AM05 predicts that AgPd7 in C2/m (remark: doubtful: it includes the strain energy of another functional's geometry) has an alloy formation energy referenced to the P63/mmc phases of silver and palladium of -13.43 meV/atom.